Calculated properties

Zr-Pd-Au compound ZrPd₂Au₆ in C2/m, no. 12 / DFT (r2SCAN) / zirconium electric field gradient (V_zz): 2.38 ×10²¹ V/m² / EFG asymmetry parameter η at the Zr site: 0.67 / absolute value of the nuclear quadrupole coupling constant of zirconium: 10.1 MHz / highest zero-field quadrupole resonance frequency of the Zr nuclei: 2.83 MHz / palladium electric field gradient (V_zz): -4.35 ×10²¹ V/m² / EFG asymmetry parameter η at the Pd site: 0.05
AlN, O migration by the vacancy mechanism, wurtzite, on N's site, paired with a vacancy of N, charge +2 / RPA+ on r2SCAN's orbitals (remark: The guest and the vacancy have formal charges of one sign, so they may repel, and be kept together only by the definition; this method missed its lab check) / ΔE_m for migration in the (0 0 1) plane: 4.59 eV
potassium copper niobium selenide K₂CuNbSe₄ in Fddd, no. 70, (010) face, 16.7 Å thick film / DFT (LDA) / surface ionization potential: 4.75 eV
valentinite (Sb₂O₃), Eu-on-Sb substitution / r2SCAN with HSE06 band edges (remark: further charges may be stable) / zero-phonon line for electron capture in charge state 0: 1.68 eV / lattice relaxation energy for electron capture by the 0 charge state: 0.57 eV / average vibrational quantum for electron capture by a centre of charge 0: 49 meV / HR factor S, lower limit (e⁻ capture, charge state 0): 11.7 / classical activation energy for non-radiative electron capture by a centre of charge 0: 0.53 eV / emission maximum assuming radiative electron capture by a center of charge 0: 1.10 eV
SrNi(SeO4)2 in R-3, (0001) surface, ending in half a plane of Sr over O, from the bulk band edges / r2SCAN+U / surface ionization potential: 5.98 eV
Tl₆Si₂O₇ in P3̄, no. 147 / HSE06 under pressure (with r2SCAN's cells and pressures) / volume deformation potential a_V of the smallest direct HSE06 gap: 6.67 eV
Zn₃Ga₂Ge₃N₈ in P4̄, no. 81, neutral Ga vacancy (site 1 of 2), supercell of 32 atoms / TM / cell spin magnetic moment: 3 Bohr magnetons / largest single-site spin moment (m_max): 0.449 Bohr magnetons
InAlAs (In fraction 0.75)–AlAsSb (Sb fraction 0.625) heterointerface, strained to In₀.₇₅Al₀.₂₅As (001) / HSE06 + SOC / CBO (AlAs₀.₃₇₅Sb₀.₆₂₅ − In₀.₇₅Al₀.₂₅As): 0.813 eV / VBO (In₀.₇₅Al₀.₂₅As − AlAs₀.₃₇₅Sb₀.₆₂₅): -0.180 eV / theoretical energy gap of In₀.₇₅Al₀.₂₅As: 0.851 eV / theoretical energy gap of AlAs₀.₃₇₅Sb₀.₆₂₅: 1.48 eV
ScZrN2 in P4/mmm, dilute Cu solute / DFT (r2SCAN) (remark: it replaces Sc) / enthalpy of solution at saturation: 1.35 eV / solute relaxation volume: -0.4 Å³ per solute atom
rubidium neodymium actinium sulfide Rb₃Nd₂AcS₆ in C2/m, no. 12 / hybrid DFT (HSE06) (remark: 4f levels left out) / theoretical band-gap energy: 3.34 eV
Mo₂TeSe₂S in P3m1, no. 156, electrons / r2SCAN + SOC (remark: The undoped crystal's own electrons and holes change the coefficient by 10 μV/K or more up to 10²⁰ per cm³ at 300 K, up to 10²⁰ at 600 K and up to 10²⁰ at 900 K, and the second set's often at heavier doping and lower temperature too. Those values, of which some even have their sign reversed, hang on the overlap, and on giving electrons and holes the same relaxation time. r2SCAN can close a real gap. HSE06 gives these bands no gap) / Seebeck coefficient α for a doping density of 1e+18/cm³ at 300 K: 24 μV K⁻¹ / Seebeck coefficient α for a doping density of 1e+20/cm³ at 300 K: -30 μV K⁻¹
Ho-Ir-Sn compound HoIrSn in P6̄2m, no. 189 / DFT (r2SCAN) / plasma frequency ω_p: 3.42 eV / rms electron group velocity at E_F: 3.70 ×10⁵ m/s / ρλ: 18.3 ×10⁻¹⁶ Ω m² / ω_p,min: 2.89 eV / plasma frequency along the direction where it is highest: 4.28 eV / resistivity × MFP along the best axis: 11.5 ×10⁻¹⁶ Ω m²
Co-Pt compound Co₃Pt in Pmmm, no. 47 / DFT (r2SCAN) / C_abs/V of a small sphere in water (400–700 nm): 13 μm²/μm³ / C_abs/V of a small sphere in water (700–1350 nm): 3.3 μm²/μm³
Ga₄PAsSb₂ in Amm2, no. 38, neutral Ga self-interstitial, supercell of 32 atoms / hybrid DFT (HSE06) / theoretical largest eigenvalue gap in the neighborhood of the Fermi level: 0.707 eV / theoretical E_LUMO − E_HOMO: 0.000 eV
Zr-Pd-Zn compound Zr₈Pd₃Zn in P4/mmm, no. 123, (101) face, top layer half a plane of Zn, then Zr / DFT (r2SCAN) / work function φ: 3.40 eV
Cs₄Zn₂SnGeTe₈ in Cc, no. 9 / r2SCAN+rVV10 / bulk modulus: 19 GPa
Li₂Ce₂O₂TeSe in P4mm, no. 99 / DFT (r2SCAN) / E_hull: 11 meV atom⁻¹ / cohesion energy: 5.23 eV per atom / density ρ: 5.57 g/cm³ / formation energy with SOC: -2.529 eV per atom
Ir-Ni-Cu-Al compound IrNiCu₃Al₅ in P4mm, no. 99 / DFT-PBEsol / average volume per atom: 12.7 Å³/atom
ICl in P2₁/c, no. 14 / rev-vdW-DF2 / heat of formation: -0.24 eV per atom; vs lab value: formation enthalpy -35 kJ/mol (monoclinic)
Cu4Ge2Se3S3 in Pmm2, Pmm2 order with 50% unlike pairs / hybrid DFT (HSE06) / average DOS within approximately ±0.4 eV of the Fermi level: 0.209 states/eV per atom
cesium tin chloride CsSn₅Cl₁₁ in C2/m, no. 12 / r2SCAN+rVV10 / cesium electric field gradient (V_zz): -6.53 ×10²¹ V/m² / EFG asymmetry parameter η at the Cs site: 0.87 / absolute value of the nuclear quadrupole coupling constant of cesium: 0.542 MHz / highest zero-field quadrupole resonance frequency of the Cs nuclei: 0.107 MHz
copper molybdenum nitride Cu₃MoN₄ in Pmn2₁, no. 31 / r2SCAN+rVV10 / average DOS within approximately ±0.4 eV of the Fermi level: 0.685 states/eV per atom
TlPuSiS₄ in P1̄, no. 2 / r2SCAN+rVV10 / average net Bader charge per Tl atom: 0.70 e / average net Bader charge per Pu atom: 1.86 e / average net Bader charge per Si atom: 2.69 e / average net Bader charge per S atom: -1.31 e
iridium bismuth arsenide IrBiAs in P2₁/c, no. 14, 193Ir Mössbauer spectrum / DFT (r2SCAN) / isomer shift (IS) at the Ir site relative to Ir metal: -0.49 mm/s